Calculated properties

La4Mg5Sn6 in Cmc21 was studied in DFT-r2SCAN, where its average QTAIM atomic volume of La equals 25.8 Å3, its average QTAIM atomic volume of Mg equals 8.3 Å3 and its average QTAIM atomic volume of Sn equals 48.1 Å3. orthorhombic Nb6HI11 in No. 56 was studied in r²SCAN+rVV10, where its mean atoms-in-molecules (AIM) charge on Nb equals 1.02 e, its mean atoms-in-molecules (AIM) charge on H equals -0.52 e and its mean atoms-in-molecules (AIM) charge on I equals -0.51 e.